DFT results

When orthorhombic SrHfO3(001) covered by tetragonal Mo3B2(100) is calculated with r²SCAN+rVV10, the shortest distance across is 2.11 Å and the interface dipole is 1.93 eV.
We ran r²SCAN+rVV10 on tetragonal Mg2NF(001) covered by cubic ZrN(100) and found that its shortest distance across is 2.20 Å and its interface dipole is 0.35 eV.
When cubic Mg2Ge(110) covered by rhombohedral CuRhO2(10-14) is calculated with r²SCAN+rVV10, the shortest distance across is 1.92 Å.
When cubic AlSb(100) covered by cubic CdSe(100), coincidence cell 2 is calculated with r²SCAN+rVV10, the shortest distance across is 2.52 Å.
When tetragonal InGaSb2(001) [zincblende (100)] covered by cubic CdSe(100), coincidence cell 4 is calculated with r²SCAN+rVV10, the shortest distance across is 2.71 Å.
When orthorhombic AlGaN2(100) [wurtzite (11-20)] covered by tetragonal In(110) is calculated with r²SCAN+rVV10, the shortest distance across is 2.22 Å and the interface dipole is -0.254 eV.
When tetragonal Bi2O2Se(103) covered by tetragonal TiAl(110) is calculated with r²SCAN+rVV10, the shortest distance across is 1.87 Å.
When orthorhombic CaNb2O4(100) covered by cubic MgAl2O4(100), coincidence cell 2 is calculated with r²SCAN+rVV10, the shortest distance across is 2.01 Å.
We ran r²SCAN+rVV10 on rhombohedral Bi2Te2Se(0001) covered by tetragonal NbP(103) and found that its shortest distance across is 2.99 Å.
We ran r²SCAN+rVV10 on orthorhombic Ca2Si(001) covered by tetragonal CoSn2(110) and found that its shortest distance across is 2.23 Å and its interface dipole is 1.99 eV.
When P4/mbm Hf3Ge2(110) on Pm-3m CsBr(110) is calculated with r²SCAN+rVV10, the shortest distance across is 2.75 Å and the interface dipole is 2.73 eV.
We ran r²SCAN+rVV10 on SiO2(001) [I-42d] covered by cubic LiBr(100) and found that its shortest distance across is 1.77 Å.
When cubic InAs(110) covered by cubic NdSb(100) is calculated with r²SCAN+rVV10, the shortest distance across is 2.84 Å and the interface dipole is -0.33 eV.
When Ima2 Sr2In2O5(100) on Pnma Mg2SiO4(101) is calculated with r²SCAN+rVV10, the shortest distance across is 1.94 Å.
When cubic Lu2O3(100) covered by trigonal GeO2(10-11) is calculated with r²SCAN+rVV10, the shortest distance across is 1.71 Å.
We ran r²SCAN+rVV10 on hexagonal GaN(10-10) covered by W(100) [Im-3m] and found that its shortest distance across is 2.02 Å and its interface dipole is -0.26 eV.
When P63/mmc Ti2GaN(0001) on I-42m Zr3GeO8(101) is calculated with r²SCAN+rVV10, the shortest distance across is 1.97 Å and the interface dipole is 2.44 eV.
When cubic BaO(100) covered by cubic SrPd2(100) is calculated with r²SCAN+rVV10, the shortest distance across is 2.16 Å and the interface dipole is 1.83 eV.
We ran r²SCAN+rVV10 on P63/mmc Cr2AlC(0001) on P-3m1 AgScSe2(10-12), fit 3 and found that its shortest distance across is 2.42 Å and its interface dipole is 0.411 eV.
We ran r²SCAN+rVV10 on tetragonal Cu2CdSiTe4(110) covered by cubic Cu2O(110) and found that its shortest distance across is 1.91 Å.
When P4/mmm FePt(100) on P42/mnm MoO2(100) is calculated with r²SCAN+rVV10, the shortest distance across is 1.82 Å and the contact potential is -2.36 eV.
When cubic Rb2Te(111) covered by cubic YB12(111) is calculated with r²SCAN+rVV10, the shortest distance across is 3.22 Å.
We ran r²SCAN+rVV10 on P63/mmc Ti2AlC(0001) on Im-3m Cr(110), fit 2 and found that its shortest distance across is 2.65 Å.
We ran r²SCAN+rVV10 on P4/mmm TaRu(110) on Fdd2 PtF4(110) and found that its shortest distance across is 1.88 Å and its interface dipole is -3.93 eV.